Simulation summary

1. LiCa₂Ir₃ (R-3m, No. 166): DFT (r2SCAN) unit cell volume (hexagonal axes, 18 atoms) 321.1 Å³
2. C10H4Cl8N2Zn (P42nm): r2SCAN+rVV10 unit cell volume (50 atoms) 797.0 Å³
3. InGa₃SbAs₃ (Pm, No. 6): hybrid DFT (HSE06) unit cell volume 205.7 Å³, number of atoms in the cell 8
4. Ti₂Ta₂N₅ (C2/m, No. 12): DFT (r2SCAN) unit cell volume (Z = 2) 192.2 Å³